Formula, Symmetry, Case, Theory, Remark, Result
Cr2TbKO8, P212121, -, hybrid DFT (HSE06), 4f levels left out, theoretical band-gap energy 4.13 eV
Ga2CuRh, Cmme, -, DFT (r2SCAN), -, atomic volume 13.4 A^3/atom
HfGeS, P4/nmm, -, PET-OMAD-S (machine-learned potential), -, GH 75.20 GPa; Hill Young's modulus EH 189.5 GPa; elastic constant C11 214.7 GPa; elastic constant C12 106.4 GPa; elastic constant C13 72.91 GPa; elastic constant C33 251.9 GPa
InMgLi2, Fm-3m, -, linear response in PBEsol, -, electron-phonon coupling parameter λel-ph 0.38
Ag7CuI5Br3, R3m, -, r2SCAN+rVV10, -, atomic volume 31.6 A^3/atom
ordered W0.75Mo0.25B, Pmm2, -, DFT (r2SCAN), -, G 207.3 GPa; elastic modulus (E) 520 GPa
ThLi2Ge2, P4/nmm, no spin, DFT (r2SCAN), -, G 36 GPa; elastic modulus (E) 92 GPa
FeVP, F-43m, -, DFT (r2SCAN), -, static relative permittivity 45.6